Calculated properties

| Compound | Symmetry | Case | Method | Remark | Net moment [μB/atom] |
|---|---|---|---|---|---|
| CrCl2 | P2_1/c | - | r2SCAN+U | - | 0.00 |
| Ti2ZrMoSe8 | C2/m | - | r2SCAN+rVV10 | - | 0.18 |
| ScSbS3 | C2/m | - | r2SCAN+rVV10 | - | 0.00 |
| CuLaRbSe3 | Cmcm | - | r2SCAN+rVV10 | - | 0.00 |
| Pu2InBa3O9 | P1 | - | r2SCAN+U | - | 0.00 |
| Pd13Te2 | P-1 | - | DFT-r2SCAN | - | 0.00 |
| NbHfB4 | Immm | - | DFT-r2SCAN | - | 0.00 |
| VCdCu2S2Se2 | Fmm2 | keeping the Cu2CdSnS2Se2 lattice | MS-PBEl | - | 0.12 |
| NiAgSe4 | P2/c | - | DFT-r2SCAN | - | 0.00 |
| Fe2Ge3O8 | P6_3mc | - | DFT-HSE06 | - | 0.00 |
| Hf6BaN8 | P2/c | - | r2SCAN+rVV10 | - | 0.00 |
| Co2FeRuS5 | I-4 | - | r2SCAN+rVV10 | - | 0.03 |
| LaHf2Fe9 | R-3m | - | DFT-r2SCAN | - | 1.55 |
| CdEu2As2 | Cmc2_1 | - | r2SCAN+rVV10 | - | 2.80 |
| GaNi2AgF8 | Cmmm | - | r2SCAN+U | - | 0.00 |
| AgAlTe2 | I-42d | - | DFT-r2SCAN | - | 0.00 |
| GaIrV | - | film with its surfaces parallel to the (10-10) planes, approximately 12 Å thick, indexed in the ordered unit cell, with Al on the outermost Ga sites | DFT-PBEsol | - | 0.12 |
| Pd2CoMn | C2/m | keeping the MnCoNi2 lattice | DFT (LDA) | - | 0.00 |
| MgTlF3 | P6_3/mmc | - | DFT-r2SCAN | - | 0.00 |
| NpSi | P2_1/m | +4.5% (100) biaxial strain | PBEsol+SOC | - | 0.00 |
| YCa | R-3m | - | DFT-r2SCAN | - | 0.32 |
| ErSeF | P4/nmm | on the lattice of ErSF | SOGGA | - | 0.96 |
| Pt9Rh24Ta7 | P-6m2 | - | DFT-r2SCAN | the magnetic order is undecided | 0.04 |
| MoCs2Br5Cl | Fmm2 | - | r2SCAN+U+rVV10 | - | 0.00 |
| SnSr2 | Pnma | - | HSE06+D3 | - | 0.00 |
| Cr2V3B6 | Cmmm | - | DFT-r2SCAN | - | 0.00 |
| InScN2 | R-3m | - | DFT-r2SCAN | - | 0.00 |
| NdOBiS2 | P4/nmm | - | rev-vdW-DF2 | - | 0.59 |
| Ni6RhMn | Fmmm | - | DFT-PBEsol | - | 0.93 |
| LiAc2MnO6 | Fm-3m | - | r2SCAN+U | - | 0.20 |
| HgAgCa3N3 | I4mm | - | r2SCAN+rVV10 | - | 0.00 |
| FeCoMg14O16 | Pmmm | - | r2SCAN+U | - | 0.00 |